Calculated properties

[r2SCAN and r2SCAN+rVV10] Cu(NH₃)₂Br [C2/c, No. 15]: static k value = 6
[r2SCAN] Ba2GaO3Br [P4/nmm]: static k value = 16
[r2SCAN] CuAlTeS [I212121]: static k value = 9
[PBEsol] LuCuO₂ [R3̄m, No. 166]: static k value = 11
[r2SCAN] ZnGaAlSe₄ [I4̄, No. 82]: static k value = 9
[r2SCAN] alpha-cuprous tetrachloroaluminate: static k value = 5
[r2SCAN] CsAlBiH [P3m1, No. 156] (remark: doubtful): static k value = 11
[PBE0] BaSrGaNbO6 [F-43m]: static k value = 37
[r2SCAN+D3(BJ)-ATM] Mg4BrClI6 [Cm]: static k value = 7
[r2SCAN] ZnTeO₄ [Pnc2, No. 30]: static k value = 14
[r2SCAN] Lu₂Sc₂N₂O₃ [Cm, No. 8]: static k value = 20
[r2SCAN] La2SiO5 [P21/c]: static k value = 15
[r2SCAN and HSE06] SrCaMnS3 [Cmcm]: static k value = 11
[r2SCAN] BiMg2RhO6 [R3]: static k value = 18
[r2SCAN] Au₃TlTiS₄ [P4̄3m, No. 215]: static k value = 11
[PBEsol] Cs2AgBiCl6 double perovskite [Fm-3m], -1.6% biaxial strain in the (001) plane: static k value = 13